[DFT-r2SCAN] Zr6MnFe in Amm2, no. 38: plasma energy ħω_p = 2.81 eV, square root of the mean-square Fermi velocity = 2.60 ×10⁵ m/s, ρλ = 17.4 ×10⁻¹⁶ Ω m², min. plasma freq. = 2.23 eV, maximum plasma energy ħω_p = 3.69 eV, ρ_0λ along the best axis = 10.5 ×10⁻¹⁶ Ω m²
[DFT-r2SCAN] NiRhPt in I4mm, no. 107: plasma energy ħω_p = 6.82 eV, square root of the mean-square Fermi velocity = 5.02 ×10⁵ m/s, ρλ = 6.16 ×10⁻¹⁶ Ω m², min. plasma freq. = 5.70 eV, maximum plasma energy ħω_p = 7.32 eV, ρ_0λ along the best axis = 5.12 ×10⁻¹⁶ Ω m²
[DFT-r2SCAN] SrGaSi in Pmmm, no. 47: plasma energy ħω_p = 3.79 eV, square root of the mean-square Fermi velocity = 6.30 ×10⁵ m/s, ρλ = 22.3 ×10⁻¹⁶ Ω m², min. plasma freq. = 2.81 eV, maximum plasma energy ħω_p = 4.25 eV, ρ_0λ along the best axis = 17.4 ×10⁻¹⁶ Ω m²
[r2SCAN+rVV10] AuSn2Sb2 in Pbam: plasma energy ħω_p = 5.98 eV, square root of the mean-square Fermi velocity = 8.92 ×10⁵ m/s, ρλ = 13.3 ×10⁻¹⁶ Ω m², min. plasma freq. = 5.00 eV, maximum plasma energy ħω_p = 7.18 eV, ρ_0λ along the best axis = 9.36 ×10⁻¹⁶ Ω m²
[DFT-r2SCAN] Mn5Ru6Ga in Cmmm, no. 65: plasma energy ħω_p = 4.17 eV, square root of the mean-square Fermi velocity = 4.14 ×10⁵ m/s, ρλ = 12.7 ×10⁻¹⁶ Ω m², min. plasma freq. = 4.02 eV, maximum plasma energy ħω_p = 4.27 eV, ρ_0λ along the best axis = 12.0 ×10⁻¹⁶ Ω m²
[DFT-r2SCAN] CrAg3Au12 in P4/mmm: plasma energy ħω_p = 6.46 eV, square root of the mean-square Fermi velocity = 9.73 ×10⁵ m/s, ρλ = 12.2 ×10⁻¹⁶ Ω m², min. plasma freq. = 6.36 eV, maximum plasma energy ħω_p = 6.51 eV, ρ_0λ along the best axis = 12.1 ×10⁻¹⁶ Ω m²
[DFT-r2SCAN] Sc3NiZn2 in P4/mmm, no. 123: plasma energy ħω_p = 4.76 eV, square root of the mean-square Fermi velocity = 4.73 ×10⁵ m/s, ρλ = 10.7 ×10⁻¹⁶ Ω m², min. plasma freq. = 4.40 eV, maximum plasma energy ħω_p = 4.93 eV, ρ_0λ along the best axis = 10.1 ×10⁻¹⁶ Ω m²
[DFT-r2SCAN] Ba8Pd3Pt2 in C2/m: plasma energy ħω_p = 2.15 eV, square root of the mean-square Fermi velocity = 3.91 ×10⁵ m/s, ρλ = 44.3 ×10⁻¹⁶ Ω m², min. plasma freq. = 1.77 eV, maximum plasma energy ħω_p = 2.32 eV, ρ_0λ along the best axis = 38.4 ×10⁻¹⁶ Ω m²
[DFT-r2SCAN] SrRhZn4 in Pmma, no. 51: plasma energy ħω_p = 3.89 eV, square root of the mean-square Fermi velocity = 5.47 ×10⁵ m/s, ρλ = 19.4 ×10⁻¹⁶ Ω m², min. plasma freq. = 2.62 eV, maximum plasma energy ħω_p = 4.78 eV, ρ_0λ along the best axis = 13.7 ×10⁻¹⁶ Ω m²
[DFT-r2SCAN] ordered Hf0.25Zr0.75Zn in P4/mmm, no. 123: plasma energy ħω_p = 1.90 eV, square root of the mean-square Fermi velocity = 3.91 ×10⁵ m/s, ρλ = 55.7 ×10⁻¹⁶ Ω m², min. plasma freq. = 1.71 eV, maximum plasma energy ħω_p = 1.99 eV, ρ_0λ along the best axis = 52.2 ×10⁻¹⁶ Ω m²
[DFT-r2SCAN] Pd4B in C2/c: plasma energy ħω_p = 5.22 eV, square root of the mean-square Fermi velocity = 7.03 ×10⁵ m/s, ρλ = 13.1 ×10⁻¹⁶ Ω m², min. plasma freq. = 4.89 eV, maximum plasma energy ħω_p = 5.68 eV, ρ_0λ along the best axis = 11.3 ×10⁻¹⁶ Ω m²
[DFT-r2SCAN] Ca6Pd5 in Immm: plasma energy ħω_p = 3.44 eV, square root of the mean-square Fermi velocity = 5.65 ×10⁵ m/s, ρλ = 25.2 ×10⁻¹⁶ Ω m², min. plasma freq. = 3.31 eV, maximum plasma energy ħω_p = 3.55 eV, ρ_0λ along the best axis = 24.1 ×10⁻¹⁶ Ω m²
[DFT-r2SCAN] CuPdRhSe4 in Imma, no. 74: plasma energy ħω_p = 1.32 eV, square root of the mean-square Fermi velocity = 1.99 ×10⁵ m/s, ρλ = 73.7 ×10⁻¹⁶ Ω m², min. plasma freq. = 1.22 eV, maximum plasma energy ħω_p = 1.42 eV, ρ_0λ along the best axis = 71.7 ×10⁻¹⁶ Ω m²
[DFT-r2SCAN] Nb4AgAu5 in P4/mmm: plasma energy ħω_p = 5.66 eV, square root of the mean-square Fermi velocity = 5.85 ×10⁵ m/s, ρλ = 9.47 ×10⁻¹⁶ Ω m², min. plasma freq. = 2.79 eV, maximum plasma energy ħω_p = 6.65 eV, ρ_0λ along the best axis = 6.98 ×10⁻¹⁶ Ω m²
[DFT-r2SCAN] Rh3PtGe4 in Pm, no. 6: plasma energy ħω_p = 3.61 eV, square root of the mean-square Fermi velocity = 5.17 ×10⁵ m/s, ρλ = 21.8 ×10⁻¹⁶ Ω m², min. plasma freq. = 1.78 eV, maximum plasma energy ħω_p = 5.36 eV, ρ_0λ along the best axis = 10.8 ×10⁻¹⁶ Ω m²
[DFT-r2SCAN] Y2AuSi in Amm2, no. 38: plasma energy ħω_p = 2.71 eV, square root of the mean-square Fermi velocity = 4.47 ×10⁵ m/s, ρλ = 31.3 ×10⁻¹⁶ Ω m², min. plasma freq. = 1.90 eV, maximum plasma energy ħω_p = 3.85 eV, ρ_0λ along the best axis = 16.9 ×10⁻¹⁶ Ω m²
[DFT-r2SCAN] Sr3Mg3Ag8 in Immm, no. 71: plasma energy ħω_p = 4.59 eV, square root of the mean-square Fermi velocity = 7.10 ×10⁵ m/s, ρλ = 17.5 ×10⁻¹⁶ Ω m², min. plasma freq. = 4.12 eV, maximum plasma energy ħω_p = 5.34 eV, ρ_0λ along the best axis = 13.3 ×10⁻¹⁶ Ω m²
[DFT-r2SCAN] Ni2NbIn in Fm-3m, no. 225: plasma energy ħω_p = 3.79 eV, square root of the mean-square Fermi velocity = 3.83 ×10⁵ m/s, ρλ = 13.5 ×10⁻¹⁶ Ω m²
[DFT-r2SCAN] Ba2Ga3Al4Sn in P-4m2, no. 115: plasma energy ħω_p = 4.30 eV, square root of the mean-square Fermi velocity = 8.70 ×10⁵ m/s, ρλ = 25.9 ×10⁻¹⁶ Ω m², min. plasma freq. = 1.72 eV, maximum plasma energy ħω_p = 5.13 eV, ρ_0λ along the best axis = 18.8 ×10⁻¹⁶ Ω m²
[DFT-r2SCAN] V4CoRu5 in P4/mmm, no. 123: plasma energy ħω_p = 4.14 eV, square root of the mean-square Fermi velocity = 3.44 ×10⁵ m/s, ρλ = 10.8 ×10⁻¹⁶ Ω m², min. plasma freq. = 2.96 eV, maximum plasma energy ħω_p = 4.61 eV, ρ_0λ along the best axis = 8.59 ×10⁻¹⁶ Ω m²
[DFT-r2SCAN] YNiSi3 in I4mm: plasma energy ħω_p = 5.09 eV, square root of the mean-square Fermi velocity = 7.90 ×10⁵ m/s, ρλ = 16.3 ×10⁻¹⁶ Ω m², min. plasma freq. = 3.42 eV, maximum plasma energy ħω_p = 5.74 eV, ρ_0λ along the best axis = 13.5 ×10⁻¹⁶ Ω m²
[DFT-r2SCAN] ScNbZn17 in R3m, no. 160: plasma energy ħω_p = 3.23 eV, square root of the mean-square Fermi velocity = 4.75 ×10⁵ m/s, ρλ = 24.1 ×10⁻¹⁶ Ω m², min. plasma freq. = 3.13 eV, maximum plasma energy ħω_p = 3.42 eV, ρ_0λ along the best axis = 23.2 ×10⁻¹⁶ Ω m²
[DFT-r2SCAN] SrPd5Ge3 in Cmcm, no. 63: plasma energy ħω_p = 3.29 eV, square root of the mean-square Fermi velocity = 4.41 ×10⁵ m/s, ρλ = 21.5 ×10⁻¹⁶ Ω m², min. plasma freq. = 2.80 eV, maximum plasma energy ħω_p = 3.80 eV, ρ_0λ along the best axis = 17.5 ×10⁻¹⁶ Ω m²
[DFT-r2SCAN] Cs3RbCa2F9 in P-3m1, no. 164: plasma energy ħω_p = 0.48 eV, square root of the mean-square Fermi velocity = 0.40 ×10⁵ m/s, ρλ = 95.4 ×10⁻¹⁶ Ω m², min. plasma freq. = 0.47 eV, maximum plasma energy ħω_p = 0.51 eV, ρ_0λ along the best axis = 87.5 ×10⁻¹⁶ Ω m²